Computed values

compound  space group  functional  C_abs/V of a small sphere in water (400–700 nm) [μm²/μm³]  C_abs/V of a small sphere in water (700–1350 nm) [μm²/μm³]
Y8ZnAs3Te4  #166  r2SCAN+rVV10  12  14
Sc3MgIr2  P4/mmm  DFT-r2SCAN  20  5.1